Computed values

Crystal; Symmetry; Case; Theory; Charge-state transition level (0/1+) referenced to the VBM [eV]; Charge-state transition level (1-/0) referenced to the VBM [eV]
beta-Ga2O3; C2/m; Ca on Ga's site next to In on Ga's site; PBE0; 0.85; 1.16